Calculated properties

1. TiV<sub>7</sub> (Im-3m, No. 229): DFT-r2SCAN cell volume (Z = 2) 226.2 Å³
2. LiMgPtPb (F-43m, No. 216): AM05 unit cell volume (16 atoms) 282.9 Å³